DFT results

At the r2SCAN+rVV10 with HSE06 band edges level, an orthorhombic GeAsSe(001)/tetragonal WO₃(001) heterostructure shows a valence offset (film less substrate) of 1.77 eV and a conduction offset (film less substrate) of 2.38 eV.
At the r2SCAN+U level, orthorhombic RhCrO₄ [Cmmm] shows a colour CIELAB (L*) of 52, a colour CIELAB (a*) of 2, a colour CIELAB (b*) of -10 and a colour CIELAB (C*) of 10.